DFT results

Crystal, Symmetry, Case, Method, Result, experiment
CuAu-ordered CuInS2, "P-4m2, no. 115", temperature: 300, r²SCAN, "phonon thermal conductivity κph in the direction where it is highest, from the Boltzmann equation with r2SCAN at 300 K 10.06 W/(m K); Tr(κL)/3 of the isotopically pure material at 300 K (BTE, r2SCAN functional) 9.63 W/(m K); τ_4ph⁻¹/τ_tot⁻¹ for heat-carrying modes (r2SCAN-BTE, T = 300 K) 22.5 %; Λ50 at 300 K (phonon BTE, r2SCAN) 179.4 nm; lattice thermal conductivity along the a axis at 300 K from the Boltzmann transport equation with r2SCAN 10.06 W/(m K); lattice thermal cond. κ_latt ∥ b (T = 300 K, r2SCAN, Boltzmann eq.) 10.06 W/(m K)", "CuInS2 (chalcopyrite, I-42d): thermal conductivity = 0.037 W/(cm K)"
epsilon-VO(PO4), "Cc, no. 9", -, r²SCAN, NLO coefficient d_powder 12.1 pm/V; max. d_SHG (all polarizations parallel) 20.6 pm/V; Miller's rule coefficient Δ 0.354 pm/V, -
intermetallic Ti2RhIn, "P4/mmm, no. 123", -, r²SCAN, avg. Bader charge (Ti) 1.17 e; avg. Bader charge (Rh) -1.55 e; avg. Bader charge (In) -0.79 e, -
strontium palladium arsenide Sr3Pd4As4, "Pmmm, no. 47", -, r²SCAN, electronic density of states at the Fermi level N(EF) 0.31 per eV per atom, -
Sr3Pt4As4, Pmmm, -, r²SCAN, interband ε2 at 3 eV 8.5; interband ε2 at 5 eV 7.0, -
AgBi3O6, P2/m, -, PBEsol, average electron effective mass 4.15 m_0, -
SrLa2S2F4, "I4/mmm, no. 139", -, r²SCAN, energy above the convex hull 1 meV atom⁻¹; cohesive energy of the solid 5.84 eV atom⁻¹; crystallographic density Dx 5.15 g/cm^3, -
Ag2PbP2O7, "P-1, no. 2", -, r²SCAN, average electron effective mass 1.30 m_0, -
intermetallic Mg6RhPd, "I4/mmm, no. 139", -, r²SCAN, average Bader volume per Mg atom 13.0 Å^3; average Bader volume per Rh atom 39.1 Å^3; average Bader volume per Pd atom 32.0 Å^3, -
intermetallic Mg8PdZn3, "P2, no. 3", -, r²SCAN, Pd 4d projected DOS at the Fermi level (states/eV per Pd atom) 0.12; Zn 3d projected DOS at the Fermi level (states/eV per Zn atom) 0.006, -
Y3Fe4B4H2, "I4/mmm, no. 139", -, r²SCAN, V/N 11.9 Å3/atom, -
Cd2SbAt, "I-42d, no. 122", -, r2SCAN+rVV10, m*_DOS (electrons) 0.069 m_0; effective density of states at the conduction band edge at 300 K 4.5e+17 cm⁻³; energy separation to the next conduction band 1.67 eV; mh* 0.62 m_0; hole DOS effective mass 2.7 m_0; 300 K effective density of valence-band states NV 1.1e+20 cm⁻³, -